Computed values

With r2SCAN, we obtain for SrNp2F12 in I4/mcm a formation enthalpy of -3.74 eV per atom.
With RPBE, we obtain for orthorhombic Pt3Sn2 in Cmcm (compare: mixture) a GGA-RPBE atomic volume of 19.85 Å^3/atom and a ΔEf (RPBE) of -0.444 eV per atom.